Q: What does MACE-MPA-0 (machine-learned potential) give for Ba1 Cu2 La1 Sn2 (P-3m1, no. 164)?
A: The volume of the unit cell is 164.8 Å³ and the number of formula units Z is 1.

Q: What does r2SCAN give for Eu1 Ga2 Ir1 (Cmcm, no. 63)?
A: The volume of the unit cell (16 atoms) is 320.6 Å³.

Task: estimate the LDA result for Cl3 Cs2 Tl1 (Immm, no. 71).
Answer: volume of the unit cell 426.9 Å³ and number of formula units Z 2

Task: estimate the optB86b-vdW result for B2 Cl3 Hf2 Zr2 (R3m, no. 160).
Answer: volume of the unit cell (hexagonal axes, 27 atoms) 481.7 Å³

Q: What does rev-vdW-DF2 give for W3VS3Se5 (P3m1)?
A: The volume of the unit cell is 231.9 Å³ and the number of atoms in the cell is 12.

Task: estimate the optB88-vdW result for 3C-SiC (F-43m).
Answer: volume of the unit cell (8 atoms) 83.87 Å³

Q: What does PET-MAD-S 1.6+D3(BJ) (machine-learned potential) give for Ta3Nb3As3Sb2P (C2)?
A: The volume of the unit cell (Z = 2) is 435.9 Å³.

Task: estimate the PBEsol result for HgZn3Se4 (P-4m2).
Answer: volume of the unit cell (8 atoms) 191.4 Å³

Task: estimate the r2SCAN result for Sr2Ag3In (Cm).
Answer: volume of the unit cell (12 atoms) 319.1 Å³ and volume per atom 26.59 Å³

Q: What does r²SCAN+rVV10 give for Cd1 Mg1 S1 Se1 (Pmm2, no. 25)?
A: The volume of the unit cell is 101.6 Å³ and the number of formula units Z is 1.

Task: estimate the HSE06 result for Al1 In1 O8 W2 (P-3m1, no. 164).
Answer: volume of the unit cell 212.1 Å³ and number of formula units Z 1

Q: What does MACE-MPA-0 (machine-learned potential) give for Ba3 Mg2 (P4/mmm, no. 123)?
A: The volume of the unit cell is 450.5 Å³, the number of atoms in the cell is 10 and the volume per atom is 45.05 Å³.